| Crystal | Symmetry | Case | Theory | Result |
|---|---|---|---|---|
| KTi6S8 | P-3 | - | r²SCAN | unscreened Drude plasma energy 2.15 eV; lowest bare plasma energy over all polarisations 1.90 eV; lowest plasmon frequency 8.40 eV; negative of the ratio of the real to the imaginary part of the permittivity at 633 nm 0.03; solar absorptance at zero transmittance 53 %; VLT (10 nm film) 49 % |
| Sc2RhSi2 | C2/m | - | r²SCAN | average QTAIM atomic volume of Sc 11.4 Å^3; average QTAIM atomic volume of Rh 21.2 Å^3; average QTAIM atomic volume of Si 20.5 Å^3 |
| PbBi2Te2Se2 | R-3m | - | r²SCAN+rVV10 | Vzz(Pb) 0.00 ×10²¹ V/m²; Vzz(Bi) 0.46 ×10²¹ V/m²; EFG asymmetry (Bi) 0.00; abs(CQ) for Bi 4.65 MHz; highest zero-field quadrupole resonance frequency of the Bi nuclei 0.775 MHz; Vzz(Te) -2.74 ×10²¹ V/m² |
| Rh2Si/ZnS(110) Schottky junction | - | - | r²SCAN | interface energy 1.32 J/m2 |
| La2MgIrO6 | R-3 | - | r²SCAN | calculated E_gap 0.00 eV |
| NiSe | P42/mnm | (110) surface, 9.1 Å film | HSE | calculated E_gap 0.00 eV |
| CaYCu4 | Immm | - | r²SCAN | Vzz(Cu) 4.23 ×10²¹ V/m²; EFG asymmetry (Cu) 0.04; abs(CQ) for Cu 22.5 MHz; highest zero-field quadrupole resonance frequency of the Cu nuclei 11.3 MHz |
| MnIrSi | P-62m | - | r²SCAN | magnetization 1.09 T; spin polarisation at the Fermi level -38 % |